Task: estimate the r²SCAN+SOC result for ThNa₂As₂ in P3̄m1, No. 164 (+1.2% biaxial strain in the (11-20) plane).
Answer: volume 26.8 Å³/atom

Task: estimate the HSE06 hybrid DFT result for PtSiSb in Pbca, No. 61.
Answer: calculated band gap 0.39 eV